Computed values

At the SevenNet-0 (machine-learned potential) level, spinel Cr2ZnSe4 shows a volume of the unit cell of 1194 Å³, a number of formula units Z of 8 and a volume per atom of 21.32 Å³.
At the r2SCAN level, rock-salt lanthanum nitride shows a unit cell volume of 149.3 Å³ and a number of formula units Z of 4.